DFT results

According to PBEsol+DMFT at 600 K with a fixed double counting, hexagonal LiFe$_{3}$Co$_{3}$AsP$_{3}$ in P$\bar{6}$m2 (double counting: fixed, kelvin: 600) has a magnetic-ion contribution to the states at the poorer edge of the DMFT gap (0 if there is no gap or a wide band sets it) of 0.00 %.

According to PBEsol+DMFT at 600 K with a fixed double counting, tetragonal Ti$_{3}$Mn$_{2}$Hg in P4/mmm has a magnetic-ion contribution to the states at the poorer edge of the DMFT gap (0 if there is no gap or a wide band sets it) of 0.00 %.

At the r2SCAN+DMFT at 600 K level, triclinic Ni$_{5}$(SeO$_{3}$)$_{4}$Br$_{2}$ in P$\bar{1}$ shows a magnetic-ion contribution to the states at the poorer edge of the DMFT gap (0 if there is no gap or a wide band sets it) of 47 %.

At the PBEsol+DMFT at 600 K with a fixed double counting level, CoNb8Si2Te8 in C2 (double counting: fixed, bands: pbesol, kelvin: 600) shows a magnetic-ion contribution to the states at the poorer edge of the DMFT gap (0 if there is no gap or a wide band sets it) of 0.00 %.

At the PBEsol+DMFT at 600 K with a fixed double counting level, hexagonal CoRu$_{3}$ in P$\bar{6}$m2 shows a magnetic-ion contribution to the states at the poorer edge of the DMFT gap (0 if there is no gap or a wide band sets it) of 0.00 % and a DMFT average long-lived local moment per Co atom of 0.59 μB.

According to r2SCAN+DMFT at 600 K with a fixed double counting, orthorhombic Fe$_{3}$Ir$_{13}$ in Amm2 has a magnetic-ion contribution to the states at the poorer edge of the DMFT gap (0 if there is no gap or a wide band sets it) of 0.00 %.

According to r2SCAN+DMFT at 600 K, monoclinic Sr$_{4}$Nb$_{5}$O$_{15}$ in C2/m has a magnetic-ion contribution to the states at the poorer edge of the DMFT gap (0 if there is no gap or a wide band sets it) of 0.00 %.

According to PBEsol+DMFT at 600 K, monoclinic VSiO$_{3}$ in C2/c (double counting: following, bands: pbesol, kelvin: 600) has a magnetic-ion contribution to the states at the poorer edge of the DMFT gap (0 if there is no gap or a wide band sets it) of 0.00 %.